Within HSE, RbRa<sub>2</sub>Nb<sub>3</sub>O<sub>10</sub> in P1 is found to have a cell volume V (16 atoms) of 241.0 Å³.